r2SCAN run on Sr2Pd6AlAs [R-3m, No. 166] finished: average Bader charge of Sr = 1.46 e, average Bader charge of Pd = -0.76 e, average Bader charge of Al = 1.88 e, average Bader charge of As = -0.22 e
r2SCAN+rVV10 run on Ba2AuSb2 [C2/m, No. 12] finished: average Bader charge of Ba = 1.30 e, average Bader charge of Au = -0.82 e, average Bader charge of Sb = -0.89 e
r2SCAN run on Sc2NiIrGa4 [Amm2, No. 38] finished: average Bader charge of Sc = 1.60 e, average Bader charge of Ni = -0.91 e, average Bader charge of Ir = -1.77 e, average Bader charge of Ga = -0.13 e
r2SCAN+rVV10 run on C2H6F3NOSi [P2_1/c, No. 14] finished: average Bader charge of N = -0.83 e, average Bader charge of H = 0.07 e, average Bader charge of Si = 3.37 e, average Bader charge of C = 0.31 e, average Bader charge of O = -0.99 e, average Bader charge of F = -0.87 e
r2SCAN run on Pd14CuSn [Amm2] finished: average Bader charge of Pd = -0.08 e, average Bader charge of Cu = 0.24 e, average Bader charge of Sn = 0.89 e
r2SCAN run on Tm4B3C4 [P-1, No. 2] finished: average Bader charge of Tm = 1.80 e, average Bader charge of B = 0.75 e, average Bader charge of C = -2.37 e
r2SCAN+U run on NiAl2GeO6 [R3, No. 146] finished: average Bader charge of Ni = 1.33 e, average Bader charge of Al = 2.59 e, average Bader charge of Ge = 2.52 e, average Bader charge of O = -1.51 e
r2SCAN run on La2RhAu3 [Pmm2, No. 25] finished: average Bader charge of La = 1.63 e, average Bader charge of Rh = -0.74 e, average Bader charge of Au = -0.84 e
r2SCAN run on Sr2Ag2Al [C2/m] finished: average Bader charge of Sr = 1.30 e, average Bader charge of Ag = -1.46 e, average Bader charge of Al = 0.32 e
r2SCAN run on K3La(BO3)2 [Pnnm] finished: average Bader charge of K = 0.85 e, average Bader charge of La = 2.20 e, average Bader charge of B = 2.39 e, average Bader charge of O = -1.59 e
r2SCAN run on Zn2(PO4)(OH) [P-1, No. 2] finished: average Bader charge of Zn = 1.41 e, average Bader charge of H = 0.62 e, average Bader charge of P = 3.87 e, average Bader charge of O = -1.46 e
r2SCAN run on LaSi2 [P6/mmm, No. 191] finished: average Bader charge of La = 1.41 e, average Bader charge of Si = -0.71 e
r2SCAN+rVV10 run on WTe2 [P-6m2, No. 187] finished: average Bader charge of W = 0.73 e, average Bader charge of Te = -0.36 e
r2SCAN run on ScMgCd2 [Fm-3m] finished: average Bader charge of Sc = 1.40 e, average Bader charge of Mg = 1.52 e, average Bader charge of Cd = -1.46 e
r2SCAN+rVV10 run on Cs2TiTe3 [Cmcm] finished: average Bader charge of Cs = 0.78 e, average Bader charge of Ti = 1.51 e, average Bader charge of Te = -1.02 e
r2SCAN+rVV10 run on Au2P2Se6 [C2/m] finished: average Bader charge of Au = 0.15 e, average Bader charge of P = 0.41 e, average Bader charge of Se = -0.19 e
r2SCAN run on Ti3VGe2C2 [P3m1] finished: average Bader charge of Ti = 1.53 e, average Bader charge of V = 1.29 e, average Bader charge of Ge = -0.97 e, average Bader charge of C = -1.97 e
r2SCAN run on SrMgCr2O8 [P-3m1, No. 164] finished: average Bader charge of Sr = 1.71 e, average Bader charge of Mg = 1.78 e, average Bader charge of Cr = 2.21 e, average Bader charge of O = -0.99 e
r2SCAN run on La2ScAg [Imm2, No. 44] finished: average Bader charge of La = 0.61 e, average Bader charge of Sc = 0.52 e, average Bader charge of Ag = -1.69 e
r2SCAN+rVV10 run on C14H10HgN6S2 [C2/c, No. 15] finished: average Bader charge of Hg = 0.74 e, average Bader charge of C = 0.33 e, average Bader charge of N = -1.14 e, average Bader charge of H = 0.11 e, average Bader charge of S = 0.23 e
r2SCAN run on Ba2CaAsO6 [Fm-3m] finished: average Bader charge of Ba = 1.58 e, average Bader charge of Ca = 1.57 e, average Bader charge of As = 2.88 e, average Bader charge of O = -1.27 e
r2SCAN run on CaYNi2As2 [P-3m1] finished: average Bader charge of Ca = 1.42 e, average Bader charge of Y = 1.78 e, average Bader charge of Ni = -0.43 e, average Bader charge of As = -1.17 e
r2SCAN run on Ta9Nb2 [C2/m] finished: average Bader charge of Ta = -0.04 e, average Bader charge of Nb = 0.17 e
r2SCAN+rVV10 run on CuCd2GaSe4 [I-42m, No. 121] finished: average Bader charge of Cu = 0.43 e, average Bader charge of Cd = 0.79 e, average Bader charge of Ga = 1.08 e, average Bader charge of Se = -0.77 e
r2SCAN+rVV10 run on KCaI2Br [P2_1/m, No. 11] finished: average Bader charge of K = 0.85 e, average Bader charge of Ca = 1.53 e, average Bader charge of I = -0.79 e, average Bader charge of Br = -0.81 e
r2SCAN run on Zn2GeSe4 [I-4, No. 82] finished: average Bader charge of Zn = 0.81 e, average Bader charge of Ge = 1.03 e, average Bader charge of Se = -0.66 e
r2SCAN+rVV10 run on C7H13InO2 [P-1, No. 2] finished: average Bader charge of In = 1.51 e, average Bader charge of H = 0.03 e, average Bader charge of C = 0.09 e, average Bader charge of O = -1.26 e
r2SCAN run on HfTa(AsO4)3 [R3c] finished: average Bader charge of Hf = 2.85 e, average Bader charge of Ta = 3.15 e, average Bader charge of As = 2.97 e, average Bader charge of O = -1.24 e
r2SCAN+rVV10 run on C18H16O4 [P2_1, No. 4] finished: average Bader charge of C = 0.20 e, average Bader charge of H = 0.07 e, average Bader charge of O = -1.19 e
r2SCAN run on NiCu2Au4 [I4/mmm, No. 139] finished: average Bader charge of Ni = 0.27 e, average Bader charge of Cu = 0.39 e, average Bader charge of Au = -0.26 e
r2SCAN run on LaRh2Ga2 [P4/nmm, No. 129] finished: average Bader charge of La = 1.61 e, average Bader charge of Rh = -1.01 e, average Bader charge of Ga = 0.20 e
r2SCAN run on La2ZnGa3 [Fmmm, No. 69] finished: average Bader charge of La = 1.48 e, average Bader charge of Zn = -0.53 e, average Bader charge of Ga = -0.81 e